Simulation summary

When NbV<sub>2</sub>P [P4<sub>2</sub>/mmc, tetragonal] is calculated with a learned potential, quasi-harmonic to first order, on a structure that the potential relaxed and DFT didn't, the orientationally averaged coefficient of linear thermal expansion α at 300 K from a machine-learned interatomic potential is 8.2 10⁻⁶/K, the average coefficient of linear thermal expansion between 300 and 1000 K from a machine-learned interatomic potential is 8.9 10⁻⁶/K, the Grüneisen γ (300 K, ML potential) is 1.75, the thermal pressure coefficient at 300 K from a machine-learning potential is 4.77 MPa/K, the lattice thermal expansion coefficient (1/a)(da/dT) at 300 K with an ML potential is 6.1 10⁻⁶/K and the α<sub>b</sub> (300 K, MLIP) is 6.1 10⁻⁶/K. When ZrAuGa [F-43m] is calculated with PET-OMAD, quasi-harmonic to first order (on a structure that the potential relaxed and DFT didn't), the orientationally averaged coefficient of linear thermal expansion α at 300 K from a machine-learned interatomic potential is 8.2 10⁻⁶/K, the average coefficient of linear thermal expansion between 300 and 1000 K from a machine-learned interatomic potential is 8.5 10⁻⁶/K, the Grüneisen γ (300 K, ML potential) is 1.59, the lattice thermal expansion coefficient (1/a)(da/dT) at 300 K with an ML potential is 8.2 10⁻⁶/K, the α<sub>b</sub> (300 K, MLIP) is 8.2 10⁻⁶/K and the MLIP-predicted c-axis CTE at 300 K is 8.2 10⁻⁶/K.